Calculated properties

SevenNet-0 (machine-learned potential) run on monoclinic GaAl3As2Sb2 (space group Pm) finished: unit cell volume = 212.3 Å³, number of formula units Z = 1, volume per atom = 26.54 Å³